First-principles data

formula & space group & functional & magnetic moment per formula unit [μB] \\
\hline
K$_{2}$CuBr$_{3}$ & Pnma, no. 62 & HSE06 & 0.00 \\
Ni$_{2}$ZrGe & Pnma, no. 62 & r2SCAN & 0.00 \\